Computed values

According to HSE, BaCaPdAg in C2 has a cell volume (8 atoms) of 239.3 Å³.

According to r²SCAN+rVV10, thallium(I) orthovanadate in Imm2 has a cell volume of 301.8 Å³ and a number of formula units Z of 2.

At the r²SCAN level, ZnAlMoO$_4$ in R3m shows a cell volume (hexagonal axes, Z = 12) of 859.3 Å³ and a volume per atom of 10.23 Å³.

According to r²SCAN, RbZr$_2$O$_2$N in P6$_3$/mmc has a cell volume of 169.3 Å³ and a number of atoms in the cell of 12.

According to r²SCAN, ordered GeAs$_{0.5}$P$_{1.5}$ in Pnma has a cell volume (24 atoms) of 573.1 Å³ and a volume per atom of 23.88 Å³.

According to GGA-PBEsol, NaTiPO$_5$ in C2/c has a cell volume of 362.4 Å³, a number of formula units Z of 4 and a volume per atom of 11.32 Å³.

According to HSE, BaSn2S5 in Pccn has a cell volume of 836.2 Å³ and a number of atoms in the cell of 32.

According to GGA-PBEsol, Hf$_2$NbAl in P4/mmm has a cell volume of 75.11 Å³ and a number of formula units Z of 1.

At the r²SCAN+rVV10 level, In4Bi3As in P-43m shows a cell volume of 281.7 Å³, a number of atoms in the cell of 8 and a volume per atom of 35.21 Å³.

According to GGA-PBEsol, Ca3Pb in Pm-3m has a cell volume (4 atoms) of 124.4 Å³.

According to r²SCAN, BeCd$_5$Te$_6$ in P3m1 has a cell volume of 398.3 Å³, a number of atoms in the cell of 12 and a volume per atom of 33.19 Å³.

According to PET-OMat-S+D3(BJ) (machine-learned potential), LaLuAl2O6 in P-3m1 has a cell volume (Z = 1) of 123.0 Å³.